[PET-OMAD-S (machine-learned potential)] antifluorite Rb2Te (space group Fm-3m): unit-cell volume (12 atoms) = 599.1 Å³
[LAK] cubic SrSnO3 (space group Pm-3m): volume of the unit cell (5 atoms) = 67.91 Å³
[PET-OMat-S (machine-learned potential)] In2HfBr2I4 (space group C2/m, monoclinic): volume of the conventional unit cell = 755.6 Å³, number of atoms in the cell = 18
[PET-OMAD-S+D3(BJ) (machine-learned potential)] YSc2In2N5 (space group Imm2, orthorhombic): unit cell volume = 241.0 Å³, number of atoms in the cell = 20
[r²SCAN] NaYb4LuO6 (space group C2/m): cell volume V (Z = 2) = 321.1 Å³
[r²SCAN] Al6C3N2 (space group R-3m): volume of the unit cell (hexagonal axes, 33 atoms) = 368.7 Å³
[HSE12+SOC] NbNi3Al4 (space group Pm, monoclinic): unit-cell volume (8 atoms) = 105.9 Å³
[SevenNet-l3i5 (machine-learned potential)] CsIrSe2 (space group R-3m, rhombohedral): unit cell volume (hexagonal axes, Z = 3) = 316.2 Å³, volume per atom = 26.35 Å³